Crystal, Symmetry, Functional, Remark, Result
trigonal TiZrSe2Te2, P3m1, rev-vdW-DF2, -, volume of the conventional unit cell 155.8 Å³; number of formula units Z 1
Ca3AgRuO6, R-3c, r2SCAN, -, "unit cell volume (hexagonal axes, 66 atoms) 838.2 Å³; volume per atom 12.70 Å³"
FeCu, P4/mmm, MACE-MPA-0 (machine-learned potential), -, volume of the unit cell 23.94 Å³; number of formula units Z 1; volume per atom 11.97 Å³
trigonal Pt3SSe5, P31m, LDA, doubtful: it relaxed to a cell whose proportions differ from the given one's by over 8%, unit cell volume (9 atoms) 169.0 Å³